DFT results

Task: estimate the GGA-PBE result for ordered Hf$_{0.5}$Ti$_{0.5}$O$_{2}$ (space group P2/c).
Answer: unit cell volume 136.6 Å³ and number of atoms in the cell 12

Q: What does r²SCAN give for Ba3Ta6Si4O26 (space group P-62m)?
A: The conventional cell volume (Z = 1) is 546.8 Å³ and the volume per atom is 14.02 Å³.